Calculated properties

Calculations on Co₂Ta₂O₇ (#12) with HSE yield a computed band gap of 4.3 eV. With MACE-MPA-0 (machine-learned potential), we obtain for a (010) slab of CaMg₃Zn (#11) (6.4 Å thick) a surface energy of 0.7 J/m2.